Calculated properties

Calculations on Cr11Si5 (chromium silicide) in Pm-3m, #221 with MACE-MPA-0 (machine-learned potential) yield a lowest q = 0 optical phonon frequency ν_opt (minus sign if imaginary) of 91.18 cm⁻¹.
With r2SCAN, we obtain for Na2BeGeSe3S in P1, #1 (+0.75% biaxial strain in the (001) plane) a lowest q = 0 optical phonon frequency ν_opt (minus sign if imaginary) of 68.76 cm⁻¹, a relative permittivity εr (electronic contribution, averaged over directions) of 5.031 and an orientationally averaged refractive index in the long-wavelength limit of 2.243.
Calculations on Ba2Sr3CaTe6 in C2/m with r2SCAN+rVV10 yield a volume of 38.3 A^3/atom.
With HSE06, we obtain for BiIn2RuO8 (bismuth indium ruthenium oxide) in Cmmm, #65 a calculated minimum direct energy gap of 1.57 eV.
Calculations on RhSeF in C2/m, #12 with r2SCAN+rVV10 yield a conduction-band effective mass along c of 0.44 m_0, a conduction-band effective mass along the bc-plane normal of 0.64 m_0 and an electron effective mass along the b axis of 0.88 m_0.
With r2SCAN+rVV10, we obtain for bismuthinite (Bi2S3) a mean phonon frequency ⟨ω⟩ for Bi atoms of 74 cm⁻¹ and a mean phonon frequency ⟨ω⟩ for S atoms of 212 cm⁻¹.
Calculations on a complex of the W vacancy and W-site Mo in tungstenite (WS2) in P63/mmc, #194 with r2SCAN yield a (0/-1) CTL above the VBM of 0.03 eV and a (-1/-2) CTL above the VBM of 0.61 eV.
With r2SCAN, we obtain for intermetallic Mg2Ag2In in C2/c, #15 an imaginary part of the interband dielectric function at 3 eV of 9.3 and an imaginary part of the interband dielectric function at 5 eV of 2.0.
With r2SCAN, we obtain for RaHg2F8 (radium mercury fluoride) in I422, #97 an absolute local spin moment on Hg including SOC of 0.33 μB and an absolute local spin moment on F including SOC of 0.16 μB.
With r2SCAN+rVV10, we obtain for Sr3AcSb2N in Immm, #71 a conduction-band effective mass of 0.26 m_0.
Calculations on Hf2Nb2Fe4Ge3Si4 in I4/mmm (u: 7.1, double counting: fixed, kelvin: 600) with PBEsol+DMFT at 600 K with U = 7.1 eV and a fixed double counting yield a smaller of the magnetic-ion shares of the valence and conduction band edge states in DMFT, taken as 0 when no gap exists or a wide band sets it of 0.00 %.
Calculations on intermetallic Sc3HfAg2 in P4/mmm, #123 with r2SCAN yield a magnetic moment per atom of 0.00 μB/atom.